Calculations on Pd3MgBa2Sb4 (P-4m2) with r²SCAN+rVV10 (remark: metallic, and in good metals electrons carry most of the heat) yield a ratio of bulk to shear moduli (K/G) of 2.46, a speed of sound (longitudinal) of 3.88 km s⁻¹, a shear-wave speed c_s of 1.99 km s⁻¹, an average acoustic velocity of 2.23 km s⁻¹, a Debye temperature (Θ_D) of 227 K and a minimum lattice contribution to the thermal conductivity of 0.51 W m-1 K-1.

Calculations on SnAg2TeSe2 (Cmc21) with r²SCAN+rVV10 yield a ratio of bulk to shear moduli (K/G) of 4.35, a speed of sound (longitudinal) of 3.24 km s⁻¹, a shear-wave speed c_s of 1.36 km s⁻¹, an average acoustic velocity of 1.54 km s⁻¹, a Debye temperature (Θ_D) of 149 K and a minimum lattice contribution to the thermal conductivity of 0.35 W m-1 K-1.

Calculations on CoNbP (Pnma) with r²SCAN (remark: metallic, and in good metals electrons carry most of the heat) yield a ratio of bulk to shear moduli (K/G) of 1.89, a speed of sound (longitudinal) of 7.26 km s⁻¹, a shear-wave speed c_s of 4.04 km s⁻¹, an average acoustic velocity of 4.50 km s⁻¹, a Debye temperature (Θ_D) of 575 K and a minimum lattice contribution to the thermal conductivity of 1.6 W m-1 K-1.

With r²SCAN, we obtain for NbTlF6 (Fm-3m) a ratio of bulk to shear moduli (K/G) of 3.94, a speed of sound (longitudinal) of 2.47 km s⁻¹, a shear-wave speed c_s of 1.08 km s⁻¹, an average acoustic velocity of 1.22 km s⁻¹, a Debye temperature (Θ_D) of 122 K and a minimum lattice contribution to the thermal conductivity of 0.29 W m-1 K-1.

Calculations on Hf4C2BiAs (P-6m2) with r²SCAN (remark: metallic, and in good metals electrons carry most of the heat) yield a ratio of bulk to shear moduli (K/G) of 1.82, a speed of sound (longitudinal) of 4.58 km s⁻¹, a shear-wave speed c_s of 2.58 km s⁻¹, an average acoustic velocity of 2.87 km s⁻¹, a Debye temperature (Θ_D) of 332 K and a minimum lattice contribution to the thermal conductivity of 0.82 W m-1 K-1.

With r²SCAN, we obtain for SnPt9Y2 (P4/mmm) (remark: metallic, and in good metals electrons carry most of the heat) a ratio of bulk to shear moduli (K/G) of 2.76, a speed of sound (longitudinal) of 4.17 km s⁻¹, a shear-wave speed c_s of 2.06 km s⁻¹, an average acoustic velocity of 2.31 km s⁻¹, a Debye temperature (Θ_D) of 269 K and a minimum lattice contribution to the thermal conductivity of 0.70 W m-1 K-1.

With r²SCAN, we obtain for InMgYLa (F-43m) (remark: metallic, and in good metals electrons carry most of the heat) a ratio of bulk to shear moduli (K/G) of 1.73, a speed of sound (longitudinal) of 4.06 km s⁻¹, a shear-wave speed c_s of 2.32 km s⁻¹, an average acoustic velocity of 2.58 km s⁻¹, a Debye temperature (Θ_D) of 250 K and a minimum lattice contribution to the thermal conductivity of 0.51 W m-1 K-1.

Calculations on NbVNi6 (Pmm2) with r²SCAN (remark: metallic, and in good metals electrons carry most of the heat) yield a ratio of bulk to shear moduli (K/G) of 2.75, a speed of sound (longitudinal) of 6.22 km s⁻¹, a shear-wave speed c_s of 3.08 km s⁻¹, an average acoustic velocity of 3.46 km s⁻¹, a Debye temperature (Θ_D) of 456 K and a minimum lattice contribution to the thermal conductivity of 1.4 W m-1 K-1.